First-principles data

compound & space group & functional & bulk elastic modulus [GPa] \\
\hline
Ho2ZnS4 (holmium zinc sulfide) & Pnma, no. 62 & r2SCAN & 73 \\